{"compound": "monoclinic In2V2O7", "space_group": "C2/m", "method": "Boltzmann equation in r2SCAN+U", "relative coherence contribution to the lattice thermal conductivity at 300 K (r2SCAN+U) [%]": 11.48, "mean phonon Γ/ω (r2SCAN+U, 300 K) [%]": 3.7}
{"compound": "orthorhombic Ca2MgCo2", "space_group": "Immm", "method": "PBEsol+DMFT", "largest long-lived d-shell local moment in the paramagnetic state [Bohr magnetons]": 0.655, "max. instantaneous d moment [Bohr magnetons]": 1.413, "QP mass enhancement": 2.153}